{"compound": "ringwoodite (Mg2SiO4)", "experiment": "Mg2SiO4 (forsterite, Pnma): thermal conductivity = 3 W/(m K) (ceramic, approximate typical value)", "method": "GGA-PBEsol", "lowest optical phonon at the zone centre (negative if imaginary) [cm⁻¹]": 201.8, "mean lattice thermal conductivity at 300 K [W/(m K)]": 31.67, "mean lattice thermal conductivity at 300 K with a single isotope of each element [W/(m K)]": 32.62}
{"compound": "KMgH3", "space_group": "Pm-3m", "method": "GGA-PBE", "remark": "without LO-TO splitting", "highest zone-center phonon frequency [cm-1]": 1161}
{"compound": "TcP2O7", "space_group": "Pa-3", "method": "r²SCAN", "largest altermagnetic splitting [eV]": 0.07, "mean altermagnetic splitting [eV]": 0.008, "lead of the best altermagnetic order over the best other [meV per magnetic atom]": 0.3}
{"compound": "SrBi2O6", "space_group": "P-31m", "method": "GGA-PBEsol", "remark": "without LO-TO splitting", "highest zone-center phonon frequency [cm-1]": 559}
{"compound": "Bi3GaPoTe4", "space_group": "P3m1", "method": "r2SCAN+D4", "density [g/cm³]": 7.82, "energy above competing phases [meV/atom]": 50}
{"compound": "ScIn3N4", "space_group": "P3m1", "method": "HSE", "calculated smallest direct gap [eV]": 1.596}
{"compound": "rocksalt RbH", "experiment": "density = 2.6 g/cm³ (cubic, 298 K), cohesive energy = 1.82 eV per atom", "method": "r2SCAN+rVV10", "density [g/cm³]": 2.73, "energy above competing phases [meV/atom]": -82, "cohesive energy [eV/atom]": 1.86}
{"compound": "CsAsH2", "space_group": "Cmcm, #63", "method": "G0W0 from r2SCAN (with r2SCAN's spin-orbit coupling added)", "calculated least direct gap by G0W0 with spin-orbit coupling [eV]": 3.62, "calculated excess of the least direct gap over the band gap by G0W0 with spin-orbit coupling [eV]": 0.36}
{"compound": "Tc3O8F5", "space_group": "P-1, #2", "method": "r2SCAN+rVV10 with independent particles and HSE06's gap, where absorption reaches 1 per μm", "photon energy at which absorption reaches 1 per μm [eV]": 3.64}
{"compound": "LiY2CuSe4", "space_group": "R-3m, #166", "method": "HSE", "calculated least direct gap [eV]": 1.93}
{"compound": "Cd2SSe", "space_group": "P-4m2, #115", "system": "+2% strain along [001], no Poisson relaxation", "method": "GGA-PBEsol", "calculated smallest direct gap [eV]": 0.621}
{"compound": "ZrCuSi", "space_group": "Pnma", "method": "r²SCAN", "density [g/cm³]": 6.56, "energy above competing phases [meV/atom]": -40, "cohesive energy [eV/atom]": 5.46, "states at Fermi level [per eV per atom]": 0.39}
{"compound": "YAlN2", "space_group": "P3m1, #156", "method": "GGA-PBEsol", "volume [Å³/atom]": 14.1}
{"compound": "BaCuSbSe3", "space_group": "Cc, #9", "method": "HSE", "calculated band gap [eV]": 1.50}
{"compound": "Tl3ZnBr5", "space_group": "Pnma", "method": "r2SCAN+rVV10", "net magnetic moment [μB/atom]": 0.00}
{"compound": "Ti2CN", "space_group": "I41/amd, #141", "method": "r²SCAN", "density [g/cm³]": 5.16, "cohesive energy [eV/atom]": 6.95, "states at Fermi level [per eV per atom]": 0.31}